DFT results

Al6(C3H8N6)F20·2H2O (space group P1), gap: G0W0; the Bethe-Salpeter equation (on r²SCAN's bands); BSE binding energy of the lowest singlet exciton: 2.286 eV; energy of the first bright exciton relative to the lowest singlet exciton: 1128 meV; energy of the first non-dark singlet exciton relative to the lowest singlet: 0.000 meV; ΔEST: 1342.5 meV
Pb2OF2 (space group P42/nmc, #137); the Bethe-Salpeter equation (on r²SCAN's bands); BSE binding energy of the lowest singlet exciton: 0.478 eV; energy of the first bright exciton relative to the lowest singlet exciton: 0.000 meV; energy of the first non-dark singlet exciton relative to the lowest singlet: 0.000 meV; total oscillator strength per unit volume of the lowest-energy bright exciton: 2.25 per nm³; lowest bright exciton oscillator strength for optimally polarised light: 3.4 per nm³
LiDy4Al2TaO12 (space group P-1, #2), gap: G0W0; the Bethe-Salpeter equation (on r²SCAN's bands); BSE binding energy of the lowest singlet exciton: 1.180 eV; energy of the first bright exciton relative to the lowest singlet exciton: 148 meV; energy of the first non-dark singlet exciton relative to the lowest singlet: 0.000 meV; total oscillator strength per unit volume of the lowest-energy bright exciton: 0.11 per nm³; lowest bright exciton oscillator strength for optimally polarised light: 0.3 per nm³; ΔEST: 192.0 meV
YCoWO6 (space group Pna21, #33); the Bethe-Salpeter equation (on r²SCAN's bands); BSE binding energy of the lowest singlet exciton: 0.854 eV; ΔEST: 585.3 meV
InPCl8 (space group I-4, #82), gap: G0W0; the Bethe-Salpeter equation (on r²SCAN's bands); BSE binding energy of the lowest singlet exciton: 1.162 eV; energy of the first bright exciton relative to the lowest singlet exciton: 247 meV; energy of the first non-dark singlet exciton relative to the lowest singlet: 0.000 meV; total oscillator strength per unit volume of the lowest-energy bright exciton: 0.11 per nm³; lowest bright exciton oscillator strength for optimally polarised light: 0.2 per nm³; ΔEST: 381.3 meV
Li2Sn(OH)6·2H2O (space group P21/c, #14); the Bethe-Salpeter equation (on r²SCAN's bands); BSE binding energy of the lowest singlet exciton: 1.249 eV; ΔEST: 273.3 meV; lowest bright exciton oscillator strength for optimally polarised light: 2.9 per nm³; total oscillator strength per unit volume of the lowest-energy bright exciton: 0.98 per nm³; energy of the first non-dark singlet exciton relative to the lowest singlet: 254 meV; energy of the first bright exciton relative to the lowest singlet exciton: 254 meV